{"compound": "Ni2PdSn", "space_group": "Fm-3m, No. 225", "method": "PBEsol", "cell volume V [Å³]": 217.1, "number of formula units Z": 4}
{"compound": "PdCu3N", "space_group": "Pm-3m, No. 221", "method": "r²SCAN", "unit cell volume (Z = 1) [Å³]": 57.30}